{"formula": "Sc4SeO2", "sg": "#166", "xc": "SevenNet-0 (machine-learned potential)", "remark": "doubtful: it relaxed to a cell whose proportions differ from the given one's by over 8%", "cell volume per atom [Å^3/atom]": 15}